Simulation summary

Crystal & Space group & System & Theory & Remark & Result \\
\hline
Pd2Zn & Pnma & - & r2SCAN meta-GGA & - & plasma frequency 4.6 eV; square root of the mean-square Fermi velocity 0.72 ×10⁶ m/s; ω$_{log}$ 13 meV; λ-weighted rms phonon frequency √⟨ω²⟩ 16 meV; λ⟨(ħω)²⟩ 29 meV²; median phonon energy weighted by α²F(ω)/ω 13 meV \\
WCrAl & P3m1, no. 156 & - & r2SCAN meta-GGA & The state that began with all its spins parallel has lost its moments, and lies 166 meV per spin above this order in r2SCAN, which is far less than parallel spins do in the model. So its spins don't follow the model, and none of these values can be relied on & critical temperature for antiferromagnetic order 1870 K; T$_{MFA}$ 2350 K; Curie–Weiss temperature -372 K; spin wave (SW) bandwidth W$_{SW}$ 945 meV; maximum spin wave speed c$_{max}$ 260 km/s \\
Zn$_7$S$_5$Te$_2$ & R3m, no. 160 & - & DFT (PBEsol) & - & lowest zone-center optical phonon frequency (negative if imaginary) 27.87 cm-1; lattice thermal conductivity at room temperature, averaged over x, y and z 8.409 W/(m K); basal-plane (⊥ c) lattice thermal conductivity at room temperature 9.758 W/(m K); isotopically pure lattice thermal conductivity κ$_{pure}$ at room temperature, averaged over x, y and z 8.730 W/(m K) \\
ThHfN2Se & P21/m & - & r2SCAN meta-GGA & - & shortest Hf–N distance 2.05 Å; shortest Th–N distance 2.36 Å; shortest Hf–Se distance 2.64 Å \\
AuIn & Pnma & - & r2SCAN meta-GGA & - & near-Fermi-level density of states (DOS, window half-width ≈ 0.2 eV) 0.289 states/eV per atom \\
Ag$_2$ZnSiO$_4$ & Pc, no. 7 & - & r2SCAN meta-GGA & - & largest electro-optic tensor element r$_{ij}$ 5.83 pm/V; maximum n³r 47.9 pm/V; largest n³r divided by the dielectric constant along the field 4.96 pm/V \\
ordered OsGa$_{2.5}$Al$_{0.5}$ & Cmm2, no. 35 & - & HSE06 hybrid DFT & - & calculated band gap E$_g$ 1.1 eV \\
NaAg2InCl6 & R3 & - & r2SCAN+rVV10 shifted to the HSE06 gap & - & refractive index n (λ → ∞) 1.85; high-frequency dielectric constant 3.41; real part of the complex refractive index at 589 nm 1.88; Δn (long-wavelength limit) 0.026; birefringence (λ = 589 nm) 0.029; Abbe number 31 \\
MgRhZn & Imma, no. 74 & - & r2SCAN meta-GGA & - & formation energy per atom -0.4 eV atom⁻¹ \\
monolayer SbI$_3$ stacked on monolayer MoSi$_2$N$_4$ & - & - & HSE06 with r2SCAN's spin-orbit shift & - & calculated band gap of MoSi$_2$N$_4$ 2.396 eV; calculated band gap of SbI$_3$ 2.416 eV \\
ScMg$_6$Zn$_6$ & Immm, no. 71 & - & r2SCAN meta-GGA & - & ε$_2$^inter(3 eV) 11; ε$_2$^inter(5 eV) 2.3 \\
MgMnIr$_2$ & P4/mmm, no. 123 & - & r2SCAN meta-GGA & - & ρλ figure of merit along the worst transport axis 17.3 ×10⁻¹⁶ Ω m² \\
BaMo2O3(PO4)(P2O7) & Cc & - & HSE06 hybrid DFT & - & high-frequency dielectric constant 3.61; real part of the refractive index 1.90; Δn 0.212; sub-gap reflectivity R 0.096; high-frequency polarizability α$_∞$ 30.2 Å³ per formula unit \\
Ca$_3$AgAl$_3$Si$_2$ & P-62m, no. 189 & - & r2SCAN meta-GGA & - & bulk modulus B 67 GPa \\
Al$_6$AsSb$_5$ & C2, no. 5 & (1 0 0) slab, film 6.4 angstroms in thickness & DFT-LDA & - & surface electron affinity (EA) 5.1 eV \\
LaRu$_2$In$_2$B & P4/mmm, no. 123 & - & PET-OMat-S (machine-learned potential) & without LO-TO splitting & ω$_{max}$(Γ) 443 cm-1 \\
BaPt$_6$B$_3$ & P1, no. 1 & - & r2SCAN meta-GGA & - & mean atoms-in-molecules (AIM) basin volume for Ba 22.8 Å3; mean atoms-in-molecules (AIM) basin volume for Pt 20.1 Å3; mean atoms-in-molecules (AIM) basin volume for B 6.9 Å3 \\
ordered PbSe$_{0.5}$S$_{0.5}$ & R-3m, no. 166 & superlattice with 1/1 periodicity & HSE06 hybrid DFT & - & formation energy per atom -0.6 eV atom⁻¹ \\
CaAl$_2$As$_2$ & R-3m, no. 166 & - & HSE06 hybrid DFT & - & electron effective mass 0.33 m_e \\
CeAgSn & P6$_3$mc, no. 186 & - & r2SCAN meta-GGA & - & shear modulus 40.4 GPa; E-modulus 101 GPa; lateral contraction ratio ν 0.25; theoretical density 7.84 g/cm^3; bulk modulus 64.6 GPa; universal elastic anisotropy (A$_U$) 0.29 \\
VMnFeSn & F-43m & - & optPBE-vdW & - & lowest zone-center optical phonon frequency (negative if imaginary) 152.5 cm-1 \\
PtGaGe & F-43m & - & r2SCAN meta-GGA & - & calculated band gap E$_g$ 0.0 eV \\
SrEr$_2$S$_4$ & Pnma, no. 62 & T/K = 300 & r2SCAN meta-GGA & - & κ$_L$ along a 1.6 W/(m K); LTC along the b-axis 4.1 W/(m K); κ$_L$ along c 2.2 W/(m K) \\
Mg$_3$RhAu$_2$In$_3$ & P-62m, no. 189 & - & r2SCAN meta-GGA & - & calculated band gap E$_g$ 0.0 eV \\
BaGdCl$_5$ & C2/c, no. 15 & - & r2SCAN+rVV10 & - & formation energy per atom -2.9 eV atom⁻¹ \\
K2Ce2MgSe6 & C2/m & - & r2SCAN+rVV10 shifted to the HSE06 gap & - & refractive index at 589 nm normal to the ab plane 2.46; refractive index along the b axis at 589 nm 3.18; a-axis refractive index at 589 nm 3.21 \\
CsCeO(AsO$_4$) & C2/c, no. 15 & - & r2SCAN shifted to the HSE06 gap & - & direct optical absorption onset E$_{onset}$ at 1 μm⁻¹ 4.08 eV; calculated absorption edge offset above E$_g$ 0.25 eV; direct optical absorption onset E$_{onset}$ at 10 μm⁻¹ 4.24 eV; α$_{dir}$(589 nm) 0.00 per μm; maximum theoretical PV efficiency for a 0.5-micrometer-thick absorber (direct absorption only) 0.0 % \\
RuAgSn$_4$ & I4/mcm, no. 140 & 119Sn nuclear gamma resonance (NGR) spectrum & r2SCAN meta-GGA & - & Sn Mössbauer isomer shift with respect to CaSnO$_3$ or SnO$_2$ 2.13 mm/s; tin quadrupole splitting Δ -1.04 mm/s; principal EFG component V$_{zz}$ at the Sn site 11.8 ×10²¹ V/m²; electric field gradient asymmetry η at the tin nucleus 0.64 \\
Y$_2$SiO$_4$(CO$_3$) & P-1, no. 2 & holes in the valence band & r2SCAN + spin-orbit coupling & The holes are so heavy that they may hop rather than move in bands, which the calculation assumes & thermopower at 600 K for a doping level of 1e+18 cm⁻³ 779 μV K⁻¹; thermopower at 600 K for a doping level of 1e+19 cm⁻³ 581 μV K⁻¹; thermopower at 600 K for a doping level of 1e+20 cm⁻³ 382 μV K⁻¹; thermopower at 600 K for a doping level of 1e+21 cm⁻³ 179 μV K⁻¹ \\
tetradymite (Bi$_{14}$Te$_{13}$S$_8$) & R-3, no. 148 & - & r2SCAN+rVV10 & - & elastic constant C$_{11}$ 77.3 GPa; elastic constant C$_{12}$ 20.7 GPa; elastic constant C$_{13}$ 16.9 GPa; elastic constant C$_{33}$ 30.5 GPa; elastic constant C$_{44}$ 14.5 GPa; elastic constant C$_{14}$ -4.3 GPa \\
MgSb$_4$O$_{11}$ & C2, no. 5 & (0 1 0) slab & r2SCAN meta-GGA & may be polar & surface formation energy 1.4 J m⁻² \\
Na$_3$LaNp$_2$Te$_6$ & C2/m, no. 12 & - & r2SCAN+rVV10 & - & μ_Np 3.85 Bohr magnetons \\